Simulation summary

| Formula | Space group | Functional | Vibrational entropy (50 K) [J/(mol K)] | Vibrational entropy (100 K) [J/(mol K)] | Vibrational entropy (200 K) [J/(mol K)] | Vibrational entropy (298 K) [J/(mol K)] | Vibrational entropy (600 K) [J/(mol K)] | Vibrational entropy (1000 K) [J/(mol K)] | observed |
|---|---|---|---|---|---|---|---|---|---|
| PdCrO4 | Cmmm, No. 65 | r²SCAN | 2.4 | 14.4 | 52.2 | 89.4 | 175.8 | 247.8 | - |
| Te2SeO7 | Pmn21 | r²SCAN+rVV10 | 24 | 68 | 151 | 219 | 366 | 486 | - |
| β-lithium orthoarsenate (Li3AsO4) | - | r²SCAN | 4.8 | 21.6 | 69.6 | 117.6 | 231.2 | 326.4 | - |
| Ca2Ag3RuO6 | C2/m, No. 12 | r²SCAN | 40 | 101 | 211 | 301 | 487 | 635 | - |
| MgAuO2 | Cmmm, No. 65 | r²SCAN | 6.8 | 22.8 | 56.8 | 85.6 | 146.8 | 195.6 | - |
| ScNi4As2 | P42/mnm | r²SCAN | 14.0 | 60.9 | 149.1 | 211.4 | 328.3 | 416.5 | - |
| Ag6SiO4(SO4) | I41/amd, No. 141 | r²SCAN | 64 | 166 | 322 | 435 | 670 | 862 | - |
| MgAl2TeS6 | C2/c, No. 15 | r²SCAN | 25 | 81 | 189 | 271 | 433 | 557 | - |
| MgCd3O4 | Cmmm | r²SCAN | 13.6 | 54.4 | 137.6 | 201.6 | 330.4 | 429.6 | - |
| YMoN3 | P21/m | r²SCAN | 5.0 | 22.0 | 59.5 | 92.0 | 165.0 | 224.5 | - |
| stannous chlorofluoride (SnClF) | Pnma, No. 62 | r²SCAN+rVV10 | 19.5 | 46.2 | 86.7 | 113.7 | 164.4 | 202.2 | - |
| MnCr2Se6 | C2/m, No. 12 | r²SCAN+rVV10 | 32.4 | 105.3 | 226.8 | 308.7 | 460.8 | 574.2 | - |
| magnesium dititanate (MgTi2O5) | C2/c, No. 15 | r²SCAN | 3.2 | 20.0 | 72.0 | 124.0 | 240.8 | 336.8 | MgTi2O5 (orthorhombic, Cmcm): standard entropy 135.6 J/(mol K) (298 K) |
| KSmPdO3 | C2/m, No. 12 | r²SCAN | 12.6 | 45.0 | 106.8 | 154.2 | 249.0 | 323.4 | - |
| MnAlF5 | C2/c, No. 15 | r²SCAN+U | 11.9 | 41.3 | 103.6 | 154.7 | 261.8 | 347.9 | - |
| Ti5TaC6 | C2/m | r²SCAN | 4 | 25 | 92 | 164 | 334 | 476 | - |
| Cu2MgGeSe4 | I-42m, No. 121 | r²SCAN | 40.0 | 108.0 | 216.0 | 288.8 | 424.0 | 524.8 | - |
| H-type lanthanum pyrosilicate (La2Si2O7) | - | r²SCAN | 15 | 55 | 138 | 206 | 360 | 490 | - |
| Fe9Co7 | Pm-3m | r²SCAN | 10 | 77 | 248 | 384 | 646 | 846 | - |
| ThCr2Si2-type LaCo2Si2 | - | r²SCAN | 9.5 | 37.5 | 93.0 | 135.0 | 217.0 | 279.5 | - |
| Y2GeTe4 | C2/m, No. 12 | r²SCAN+rVV10 | 56.7 | 139.3 | 247.8 | 315.0 | 436.1 | 525.0 | - |
| NaCl-type caesium iodide (CsI) | - | r²SCAN+rVV10 | 39.2 | 70.2 | 104.0 | 123.6 | 158.4 | 184.0 | CsI (B2, Pm-3m): standard entropy 123.1 J/(mol K) (298.15 K) |
| DyP5 | P21/m, No. 11 | r²SCAN | 12.0 | 42.0 | 102.0 | 148.8 | 244.2 | 318.6 | - |
| La2RhIn8 | P4/mmm | r²SCAN | 84 | 214 | 386 | 492 | 681 | 821 | - |
| Zn2Fe3CrO8 | R-3m, No. 166 | r²SCAN+U | 10 | 48 | 150 | 245 | 455 | 626 | - |
| CsPSeS2 | Immm, No. 71 | r²SCAN+rVV10 | 36.0 | 79.5 | 141.5 | 184.0 | 265.0 | 327.5 | - |
| K2AuAsS4 | P21/m | r²SCAN+rVV10 | 55.2 | 126.4 | 228.8 | 299.2 | 432.8 | 532.8 | - |
| Ba3Ag2Zn2P4 | P-3m1, No. 164 | r²SCAN+rVV10 | 56 | 161 | 315 | 416 | 603 | 741 | - |
| GeF2 | P212121 | r²SCAN+rVV10 | 13.2 | 34.8 | 70.2 | 95.4 | 144.3 | 181.8 | standard entropy 84.098 J/(mol K) (298 K) |
| CuSe2Br | P21/c, No. 14 | r²SCAN+rVV10 | 28.4 | 68.4 | 126.0 | 163.6 | 231.6 | 282.4 | - |
| Ag2HgGeTe3S | Cm, No. 8 | r²SCAN+rVV10 | 92.0 | 180.8 | 298.4 | 373.6 | 510.4 | 612.0 | - |
| LiZnAsO4·H2O | Pna21, No. 33 | r²SCAN | 18 | 55 | 124 | 182 | 313 | 424 | - |